First-principles data

HISS+SOC gives Y<sub>4</sub>GaAs<sub>5</sub> (space group Imm2, no. 44) a cell volume V (20 atoms) of 625.9 Å³.
r²SCAN+rVV10 predicts that Zn<sub>2</sub>AuSbO<sub>6</sub> (space group Ibca, no. 73) has a cell volume V of 935.2 Å³ and a number of atoms in the cell of 80.
PET-OMat-S+D3(BJ) (machine-learned potential) gives Ba4Bi2S (space group C2/m) a cell volume V (Z = 2) of 562.4 Å³.
GGA-PBE gives BaLaSc<sub>2</sub>O<sub>5</sub> (space group P4/mmm, no. 123) a cell volume V of 135.1 Å³ and a number of atoms in the cell of 9.
r²SCAN+rVV10 gives Mg2(BO3)(OH) (space group Ama2) a cell volume V (Z = 4) of 438.4 Å³.
GGA-PBEsol predicts that BiCo<sub>2</sub>O<sub>6</sub> (space group P-31m, no. 162) has a cell volume V of 96.30 Å³, a number of formula units Z of 1 and a volume per atom of 10.70 Å³.
GGA-PBEsol predicts that InGa<sub>2</sub>AlSe<sub>6</sub> (space group R3, no. 146) has a cell volume V (hexagonal axes, 30 atoms) of 675.3 Å³.
GGA-PBEsol predicts that Be<sub>2</sub>Hg<sub>2</sub>ZnTe<sub>5</sub> (space group I-4m2, no. 119) has a cell volume V of 558.3 Å³ and a number of formula units Z of 2.
r²SCAN+rVV10 predicts that Ta<sub>5</sub>Re (space group P4/mmm, no. 123) has a cell volume V of 103.3 Å³ and a number of atoms in the cell of 6.
r²SCAN+U+rVV10 predicts that Na<sub>7</sub>Fe<sub>2</sub>O<sub>2</sub>Cl<sub>9</sub> (space group Immm, no. 71) has a cell volume V (Z = 2) of 781.6 Å³.
DFT-LDA predicts that In3PAs2 (space group Imm2) has a cell volume V (12 atoms) of 320.4 Å³.
HSE gives MnZnF<sub>4</sub> (space group P2<sub>1</sub>2<sub>1</sub>2, no. 18) a cell volume V of 147.8 Å³ and a number of atoms in the cell of 12.